* TiNb2Mn3 [P4/mmm, #123]: PBEsol cell volume (6 atoms) 80.81 Å³
* GaAlAs2 [Pmm2, #25]: PET-OMAD-S (machine-learned potential) unit cell volume 273.8 Å³, number of formula units Z 3
* InAlAsSb [R3m, #160]: PBEsol unit cell volume (hexagonal axes) 273.9 Å³, number of formula units Z 3
* Ba5O4S [C2/m, #12]: rev-vdW-DF2 cell volume V (20 atoms) 466.6 Å³, volume per atom 23.33 Å³
* Ge2Sn3S6Se4 [P3m1, #156]: r2SCAN+D3(BJ) cell volume V 343.2 Å³, number of atoms in the cell 15
* InSn [P4/mmm, #123]: SevenNet-0 (machine-learned potential) unit cell volume 55.41 Å³, number of formula units Z 1
* ScHS [P-6m2, #187]: r2SCAN+rVV10 volume of the unit cell 37.05 Å³, number of formula units Z 1
* BeCdSeS [Pmm2]: BLYP cell volume V (Z = 1) 88.99 Å³
* Ge2Sn2SSe3 [Pmm2]: MACE-MPA-0 (machine-learned potential) cell volume 199.6 Å³, number of formula units Z 1, volume per atom 24.95 Å³
* IrRuRh3NiAl6 [Fmmm, #69]: PBE conventional cell volume 1281 Å³, number of atoms in the cell 96, volume per atom 13.34 Å³
* Y6OsO12 [R-3]: r2SCAN conventional cell volume (hexagonal axes, 57 atoms) 769.5 Å³
* Pt6GeSi5 [Pm, #6]: PBE unit cell volume 181.2 Å³, number of atoms in the cell 12
* Ti2Ir2SiGe [Pmn2_1, #31]: PBEsol cell volume 175.8 Å³, number of formula units Z 2
* chalcopyrite MgSiN2 [I-42d]: PBEsol conventional cell volume (Z = 4) 172.8 Å³
* BaAl2ZrO6 [I-42m, #121]: PBE unit cell volume (20 atoms) 221.8 Å³
* Li2BaIr3 [P6/mmm, #191]: PBE unit cell volume 107.4 Å³, number of formula units Z 1
* Hf2GaC [P6_3/mmc, #194]: r2SCAN cell volume 129.7 Å³, number of formula units Z 2, volume per atom 16.21 Å³
* Cd3S2Te [P6_3mc, #186]: PBEsol cell volume 332.8 Å³, number of formula units Z 2, volume per atom 27.73 Å³
* Ni3O(OH)4 [Pnma]: r2SCAN+U conventional cell volume 441.1 Å³, number of formula units Z 4
* ZrC [P6_3/mmc, #194]: optB88-vdW unit cell volume 52.77 Å³, number of formula units Z 2
* YNbO4 [Cmmm, #65]: PET-OMAD-S (machine-learned potential) cell volume V 157.3 Å³, number of atoms in the cell 12, volume per atom 13.11 Å³
* Fe2Rh3Pd [P4/mmm, #123]: r2SCAN cell volume 81.30 Å³, number of formula units Z 1
* InGaNAs [P3m1, #156]: PBEsol cell volume 75.40 Å³, number of formula units Z 1
* Al: PBE volume of the conventional unit cell 66.15 Å³, number of atoms in the cell 4